Calculated properties

r2SCAN+D3(BJ) predicts that C10H8I2N2Pt (C2/c) has a shortest N nearest-neighbour distance of 1.342 Å and a longest N–X distance (X = first-shell neighbor) of 1.361 Å.